First-principles data

Q: What does r2SCAN give for orthorhombic Ca2Si3Zn [Fmmm]?
A: The volume of the unit cell (48 atoms) is 992.2 Å³.

Task: estimate the HSEsol result for orthorhombic Cs2Pd2Se5 [Fmmm].
Answer: unit-cell volume (Z = 4) 1032 Å³

Q: What does WC give for cubic Cu7Nb [Fm-3m]?
A: The conventional cell volume is 393.7 Å³, the number of atoms in the cell is 32 and the volume per atom is 12.30 Å³.

Q: What does r2SCAN give for MgNi5P2 [Immm]?
A: The cell volume V is 193.3 Å³, the number of atoms in the cell is 16 and the volume per atom is 12.08 Å³.

Task: estimate the r2SCAN result for Mn4IrGa [P21/m].
Answer: unit cell volume (Z = 2) 168.5 Å³

Q: What does r2SCAN give for Zn2ZrMo4N8 [P2/m]?
A: The cell volume V (15 atoms) is 157.5 Å³.

Task: estimate the r2SCAN result for hexagonal Mg3NiY10 [P6_3/mmc].
Answer: cell volume V 823.5 Å³ and number of formula units Z 2

Q: What does PBEsol give for tetragonal GdOSn [P4/nmm]?
A: The unit cell volume is 121.5 Å³ and the number of formula units Z is 2.